{"compound": "Al5As2PSb2", "space_group": "C2", "method": "DFT (PBE)", "cell volume V (20 atoms) [Å³]": 507.6}
{"compound": "α-B2O3", "space_group": "P3121", "method": "DFT (r2SCAN)", "cell volume [Å³]": 137.2, "number of formula units Z": 3}
{"compound": "BiAgTl2Br6", "space_group": "P21/c", "method": "r2SCAN+rVV10", "unit-cell volume (20 atoms) [Å³]": 635.4}
{"compound": "Zn6S2SeTe3", "space_group": "P3m1", "method": "DFT (r2SCAN)", "cell volume V (12 atoms) [Å³]": 293.9, "volume per atom [Å³]": 24.49}
{"compound": "Nb2Ta2AsP3", "space_group": "Cm", "method": "DFT (PBEsol)", "volume of the conventional unit cell [Å³]": 254.1, "number of atoms in the cell": 16}
{"compound": "CuGe3As4", "space_group": "Pmn21", "method": "DFT (r2SCAN)", "unit cell volume [Å³]": 361.4, "number of atoms in the cell": 16}
{"compound": "cadmium zirconate", "space_group": "R3c", "method": "MACE-MPA-0+D3(BJ) (machine-learned potential)", "unit cell volume (hexagonal axes, 30 atoms) [Å³]": 398.1}
{"compound": "Sn2Co2Sr", "space_group": "I4/mmm", "method": "DFT (r2SCAN)", "unit cell volume [Å³]": 209.3, "number of atoms in the cell": 10}
{"compound": "ZnNi4O5", "space_group": "Immm", "method": "rigid-ion Morse (force field)", "volume of the conventional unit cell [Å³]": 183.3, "number of formula units Z": 2, "volume per atom [Å³]": 9.165}
{"compound": "α-germanium monotelluride", "space_group": "R3m", "method": "PET-MAD-S 1.6 (machine-learned potential)", "unit cell volume (hexagonal axes) [Å³]": 167.1, "number of atoms in the cell": 6}
{"compound": "GaAl2N3", "space_group": "P3m1", "method": "PET-MAD-S 1.6 (machine-learned potential)", "unit-cell volume (12 atoms) [Å³]": 128.9}
{"compound": "zinc orthosilicate-II", "method": "PET-OMAD-S (machine-learned potential)", "unit cell volume [Å³]": 317.9, "number of formula units Z": 4}
{"compound": "CoTi2Si2", "space_group": "P4/mbm", "method": "DFT-LDA", "unit cell volume [Å³]": 131.5, "number of formula units Z": 2}
{"compound": "cesium hexaiodotellurate", "space_group": "Fm-3m", "method": "revPBE", "cell volume V [Å³]": 2041, "number of atoms in the cell": 36, "volume per atom [Å³]": 56.70}
{"compound": "huntite-type gadolinium ferroborate", "method": "r2SCAN+rVV10", "unit cell volume (hexagonal axes, 60 atoms) [Å³]": 596.4}
{"compound": "rock-salt YSb", "space_group": "Fm-3m", "method": "r2SCAN+rVV10", "unit cell volume (Z = 4) [Å³]": 236.4, "volume per atom [Å³]": 29.55}
{"compound": "Rb2SeCl6", "space_group": "Fm-3m", "method": "DFT-LDA", "unit cell volume (Z = 4) [Å³]": 877.1}
{"compound": "Zn4SSe2Te", "space_group": "P3m1", "method": "DFT (r2SCAN)", "cell volume V [Å³]": 186.7, "number of formula units Z": 1}
{"compound": "SnSi5", "space_group": "Imm2", "method": "MACE-MPA-0 (machine-learned potential)", "unit cell volume (12 atoms) [Å³]": 273.2}
{"compound": "HfCu2Se3", "space_group": "C2/m", "method": "DFT (r2SCAN)", "volume of the unit cell [Å³]": 499.4, "number of formula units Z": 4}
{"compound": "Sn2SrCaSe6", "space_group": "Fm-3m", "method": "DFT (r2SCAN)", "unit cell volume (40 atoms) [Å³]": 1163}
{"compound": "Mg2Mn3O8", "space_group": "P63mc", "method": "r2SCAN+U", "volume of the unit cell [Å³]": 264.9, "number of atoms in the cell": 26}
{"compound": "Ga3Ca2", "space_group": "Fdd2", "method": "DFT (r2SCAN)", "volume of the conventional unit cell [Å³]": 911.6, "number of atoms in the cell": 40, "volume per atom [Å³]": 22.79}
{"compound": "Na2LiTiCl6", "space_group": "P1", "method": "r2SCAN+U", "cell volume [Å³]": 225.1, "number of atoms in the cell": 10}